{"compound": "YCo", "space_group": "Pm-3m", "expt.": "YCo (amorphous): saturation moment per atom = 0.3 μB (film, 4.2 K)", "method": "r²SCAN", "net moment [μB/atom]": 0.00}
{"compound": "NH4(HF)3F", "space_group": "R3c, no. 161", "method": "r2SCAN+rVV10", "net moment [μB/atom]": 0.00}
{"compound": "Pd2Fe3Ni2", "space_group": "R3m, no. 160", "method": "r2SCAN+rVV10", "net moment [μB/atom]": 1.57}
{"compound": "Au2NiIn", "space_group": "I-4m2, no. 119", "system": "on the lattice of Au2AgIn", "method": "r2SCAN+rVV10", "net moment [μB/atom]": 0.00}
{"compound": "Pd6PH2", "space_group": "Pmma, no. 51", "method": "r²SCAN", "net moment [μB/atom]": 0.00}
{"compound": "NiIr3", "space_group": "P4/mmm, no. 123", "method": "r²SCAN", "net moment [μB/atom]": 0.10}
{"compound": "LaLu2N3", "space_group": "P63/mmc, no. 194", "method": "r²SCAN", "net moment [μB/atom]": 0.00}
{"compound": "1T-vanadium diselenide", "method": "vdW-DF-cx", "net moment [μB/atom]": 0.24}
{"compound": "Mn3WO6", "space_group": "R-3, no. 148", "system": "-1.5% uniaxial strain along [11-20]", "method": "Hartree-Fock", "remark": "not the ground state", "net moment [μB/atom]": 1.50}
{"compound": "Ca2PuO6", "space_group": "Pnnm, no. 58", "method": "r²SCAN", "net moment [μB/atom]": 0.00}
{"compound": "C10H10Cl2CoN2O2", "space_group": "C2/c, no. 15", "method": "r2SCAN+rVV10", "net moment [μB/atom]": 0.11}
{"compound": "Sr2BN2Br", "space_group": "R-3m, no. 166", "method": "HSE", "net moment [μB/atom]": 0.00}
{"compound": "Ti2VS6", "space_group": "P-1, no. 2", "method": "r2SCAN+rVV10", "net moment [μB/atom]": 0.11}
{"compound": "Ba2MnPuS5", "space_group": "Cmc21, no. 36", "method": "r2SCAN+rVV10", "net moment [μB/atom]": 0.00}
{"compound": "Cs2CrBr6", "space_group": "Fm-3m, no. 225", "method": "r2SCAN+U+rVV10", "net moment [μB/atom]": 0.00}
{"compound": "Mg2Ir2Ge", "space_group": "C2/c", "method": "r²SCAN", "net moment [μB/atom]": 0.00}